Formula; Symmetry; Theory; Volume of the conventional unit cell [Å³]; Number of formula units Z; Volume per atom [Å³]
Ca3SrSiGeO8; No. 5; DFT-r2SCAN; 392.1; 2; 14.00